ScCu4Zn (F-43m) was studied in OFR2, where its conventional cell volume equals 319.8 Å³ and its number of formula units Z equals 4.
Within PBEsol, rhombohedral In₄Al₃NSb₆ (R3m, No. 160) is found to have a conventional cell volume (hexagonal axes) of 1237 Å³, a number of formula units Z of 3 and a volume per atom of 29.45 Å³.
Within GFN1-xTB (tight binding), rhombohedral Si₇C₆Ge (R3m, No. 160) is found to have a conventional cell volume (hexagonal axes, 42 atoms) of 551.7 Å³.
Within PBE, rhombohedral zinc metasilicate (R32, No. 155) is found to have a conventional cell volume (hexagonal axes, Z = 6) of 274.2 Å³.
Within PET-MAD-S 1.6+D3(BJ) (machine-learned potential), Janus SnSSe (P3m1, No. 156) is found to have a conventional cell volume of 73.18 Å³ and a number of formula units Z of 1.
Within r2SCAN, cubic iridium silicide (Ir₂Si) (Fm3̄m, No. 225) is found to have a conventional cell volume of 176.5 Å³ and a number of atoms in the cell of 12.
Within r2SCAN, RuRh3Zn2 (P4/mmm) is found to have a conventional cell volume of 80.58 Å³, a number of formula units Z of 1 and a volume per atom of 13.43 Å³.
trigonal TaSnSSe₃ (P3m1, No. 156) was studied in rev-vdW-DF2, where its conventional cell volume equals 143.4 Å³ and its number of atoms in the cell equals 6.
Within EAM (force field), hcp copper (P6₃/mmc, No. 194) is found to have a conventional cell volume of 23.56 Å³, a number of atoms in the cell of 2 and a volume per atom of 11.78 Å³.
Within PBE, cubic Y₄MnIn intermetallic (F4̄3m, No. 216) is found to have a conventional cell volume (96 atoms) of 2579 Å³ and a volume per atom of 26.86 Å³.
Within N12, orthorhombic Al₂In₂AsBi₃ (Pmm2, No. 25) is found to have a conventional cell volume of 259.5 Å³ and a number of atoms in the cell of 8.
Within r2SCAN, Ge5Si11 (Cm) is found to have a conventional cell volume of 1337 Å³ and a number of formula units Z of 4.
Within r2SCAN, orthorhombic cesium zinc palladium fluoride (CsZnPdF₅) (Imma, No. 74) is found to have a conventional cell volume of 523.2 Å³ and a number of atoms in the cell of 32.
rhombohedral magnesium gallium nitride (Mg₆Ga₅N) (R3̄c, No. 167) was studied in r2SCAN, where its conventional cell volume (hexagonal axes, 72 atoms) equals 1290 Å³.
Within SevenNet-0 (machine-learned potential), monoclinic Mg₄SnS₃Te₂ (Cm, No. 8) is found to have a conventional cell volume of 452.7 Å³ and a number of atoms in the cell of 20.
Rb3Au3Zn4 (P21/m) was studied in r2SCAN, where its conventional cell volume (Z = 2) equals 599.0 Å³ and its volume per atom equals 29.95 Å³.
Within r2SCAN+rVV10, orthorhombic niobium oxytrifluoride (Cmcm, No. 63) is found to have a conventional cell volume (20 atoms) of 256.4 Å³.
orthorhombic beryllium silicon nitride (Pna2₁, No. 33) was studied in r2SCAN, where its conventional cell volume (Z = 4) equals 133.3 Å³ and its volume per atom equals 8.330 Å³.
tetragonal Ag₂AuIn₄Pb₂ intermetallic (I4/mmm, No. 139) was studied in r2SCAN, where its conventional cell volume equals 459.0 Å³ and its number of atoms in the cell equals 18.
tetragonal Pd₁₂In₂AlGa intermetallic (I4/mmm, No. 139) was studied in PBEsol, where its conventional cell volume equals 479.5 Å³ and its number of formula units Z equals 2.
Within r2SCAN, stannite-type Cu₂HgGeTe₄ is found to have a conventional cell volume (16 atoms) of 458.9 Å³.
Within r2SCAN, cubic rubidium manganese chloride (Rb₂MnCl₆) (Fm3̄m, No. 225) is found to have a conventional cell volume of 970.9 Å³ and a number of atoms in the cell of 36.
Within PET-OMat-S (machine-learned potential), triclinic Mo₂As₃P (P1, No. 1) is found to have a conventional cell volume of 199.4 Å³ and a number of formula units Z of 2.
Within MACE-MPA-0 (machine-learned potential), rhombohedral TiWCN (R3m, No. 160) is found to have a conventional cell volume (hexagonal axes) of 119.5 Å³ and a number of atoms in the cell of 12.
Within GFN1-xTB (tight binding), monoclinic Ge₃Si₅ (Cm, No. 8) is found to have a conventional cell volume (16 atoms) of 365.7 Å³.
hexagonal Nb₄AuSiC₂ (P6̄m2, No. 187) was studied in r2SCAN, where its conventional cell volume (8 atoms) equals 116.0 Å³ and its volume per atom equals 14.50 Å³.
tetragonal HfTi₃C₂N₂ (I4/mmm, No. 139) was studied in vdW-DF, where its conventional cell volume (16 atoms) equals 174.5 Å³ and its volume per atom equals 10.90 Å³.
Na2BiInTe4 (P2/m) was studied in PBEsol, where its conventional cell volume (Z = 1) equals 247.1 Å³.
InTl2 (I4/mmm) was studied in rMS-RPBEl, where its conventional cell volume equals 173.3 Å³, its number of formula units Z equals 2 and its volume per atom equals 28.89 Å³.
rhombohedral Si₅GeN₈ (R3̄m, No. 166) was studied in PBE, where its conventional cell volume (hexagonal axes) equals 366.6 Å³ and its number of formula units Z equals 3.
trigonal barium lanthanum zinc germanide (BaLaZn₂Ge₂) (P3̄m1, No. 164) was studied in SevenNet-l3i5 (machine-learned potential), where its conventional cell volume equals 154.3 Å³ and its number of atoms in the cell equals 6.
tetragonal Nb₄Ni₄SiGe₃ (I4mm, No. 107) was studied in r2SCAN, where its conventional cell volume equals 337.4 Å³, its number of formula units Z equals 2 and its volume per atom equals 14.06 Å³.